First-principles data

CsRbCuInCl6 [F-43m] / GGA-PBEsol / unit cell volume: 1016 Å³ / number of atoms in the cell: 40
CaGaCl3 [R-3] / vdW-DF3-opt2 / unit-cell volume (hexagonal axes): 863.4 Å³ / number of formula units Z: 6